{"formula": "LaNiC2", "sg": "Cmcm", "xc": "DFT (r2SCAN)", "magnetic moment [μB per formula unit]": 0.00}
{"formula": "Ba2CoO3", "sg": "Immm", "xc": "DFT (LDA)", "remark": "other calculations of this phase find no net moment", "total magnetic moment per formula unit [μB]": 1.60}
{"formula": "Be2NF", "sg": "Pmmn", "xc": "r2SCAN+rVV10", "magnetic moment [μB/formula unit]": 0.00}
{"formula": "Ba7VO2(O2)7", "sg": "Cm", "xc": "PBE0", "remark": "the magnetic order is undecided", "magnetic moment per formula unit [μB]": 1.00}
{"formula": "ScH2I", "sg": "P-3m1", "xc": "DFT (r2SCAN)", "total magnetization per formula unit [μB]": 0.00}
{"formula": "KSrBiF6", "sg": "P-6", "xc": "hybrid DFT (HSE06)", "total spin moment per formula unit [μB]": 0.00}
{"formula": "EuMg2", "sg": "P6/mmm", "xc": "N12", "remark": "other calculations of this phase find no net moment", "net magnetic moment [μB per formula unit]": 7.16}
{"formula": "SrSn2Sb2As4", "sg": "P3m1", "xc": "DFT (r2SCAN)", "net moment [μB/formula unit]": 0.00}